Simulation summary

crystal	symmetry	method	remark	result
Y3GaSe2	C2/m, #12	PBEsol	doubtful: it relaxed to a cell whose proportions differ from the given one's by over 8%	conventional cell volume 566.7 Å³; number of atoms in the cell 24
Na2Li2MgZnTe4	Cm, #8	PET-OMAD-S (machine-learned potential)	-	conventional cell volume 530.6 Å³; number of formula units Z 2; volume per atom 26.53 Å³
Ti3NiPd2Ge3	Amm2, #38	PBEsol	-	conventional cell volume (18 atoms) 263.7 Å³
β-germanium telluride	-	r2SCAN+rVV10	-	conventional cell volume 210.1 Å³; number of atoms in the cell 8
Nb7B4C4	Immm, #71	r²SCAN	-	conventional cell volume 327.9 Å³; number of atoms in the cell 30
epsilon-tellurium tetraiodide	-	r2SCAN+D3	-	conventional cell volume (Z = 16) 3426 Å³
Y2BiO2	I4/mmm	HSE06	-	conventional cell volume 201.1 Å³; number of formula units Z 2
BeZn3SeTe3	Amm2	MACE-MPA-0+D3(BJ) (machine-learned potential)	-	conventional cell volume 406.0 Å³; number of formula units Z 2; volume per atom 25.38 Å³
TiTa3	P4/mmm, #123	WC	-	conventional cell volume 69.52 Å³; number of atoms in the cell 4; volume per atom 17.38 Å³
Li2VI3F	Immm, #71	r²SCAN	-	conventional cell volume 374.5 Å³; number of formula units Z 2
Sn2Ge3Te5	Immm, #71	MS-B86bl	-	conventional cell volume 567.3 Å³; number of formula units Z 2; volume per atom 28.36 Å³
SrFe2Mn2O8	R-3	PBE+U	-	conventional cell volume (hexagonal axes) 532.0 Å³; number of atoms in the cell 39
Sr6TeS4Se	C2/m	r²SCAN	-	conventional cell volume 716.1 Å³; number of formula units Z 2
ordered WAl0.5In0.5S4	Cm, #8	SevenNet-0 (machine-learned potential)	-	conventional cell volume 501.2 Å³; number of atoms in the cell 24
Sr2HfFeO6	Fm-3m	rMS-RPBEl	-	conventional cell volume (40 atoms) 495.5 Å³
CrB-type niobium monoboride	-	LDA	-	conventional cell volume (Z = 4) 88.54 Å³
ThCr2Si2-type LaCo2P2	I4/mmm	PBEsol	-	conventional cell volume 153.7 Å³; number of atoms in the cell 10
WPtS4	P-6m2, #187	PBE+D3(BJ)	-	conventional cell volume 108.6 Å³; number of formula units Z 1
TlTmO2	R-3m, #166	r²SCAN	-	conventional cell volume (hexagonal axes, Z = 3) 194.9 Å³
YCuO3	R-3c, #167	PBEsol	-	conventional cell volume (hexagonal axes, Z = 6) 315.3 Å³
antifluorite lithium selenide	Fm-3m, #225	MS2	-	conventional cell volume 212.1 Å³; number of atoms in the cell 12
Nb3GaC2	P63/mmc, #194	PET-OMAD-S (machine-learned potential)	-	conventional cell volume 157.8 Å³; number of atoms in the cell 12
FeCuGa2	Fm-3m	r²SCAN	-	conventional cell volume (16 atoms) 205.4 Å³; volume per atom 12.84 Å³
W3Mo5	Cmm2, #35	PBEsol	-	conventional cell volume 247.9 Å³; number of formula units Z 2
CaPtMnSi2	I-4m2, #119	r2SCAN+rVV10	-	conventional cell volume 170.7 Å³; number of atoms in the cell 10
Cr4O3(AsO4)2	P-1, #2	r²SCAN	-	conventional cell volume (17 atoms) 181.1 Å³
ScGa3O6	R3	PBE	-	conventional cell volume (hexagonal axes, 30 atoms) 315.5 Å³
MnP-type palladium monosilicide	Pnma, #62	PET-OMat-S (machine-learned potential)	-	conventional cell volume 120.4 Å³; number of atoms in the cell 8
BaAl2Si2	Pnma, #62	r²SCAN	-	conventional cell volume 468.6 Å³; number of formula units Z 4; volume per atom 23.43 Å³
BiSbSe3	R3m, #160	SevenNet-0+D3(BJ) (machine-learned potential)	-	conventional cell volume (hexagonal axes, Z = 3) 410.6 Å³; volume per atom 27.37 Å³
Cs5BrCl4	Cmm2	PBE	-	conventional cell volume 3171 Å³; number of formula units Z 4; volume per atom 79.28 Å³
Be2GeSiN4	I-4, #82	r²SCAN	-	conventional cell volume 140.0 Å³; number of formula units Z 2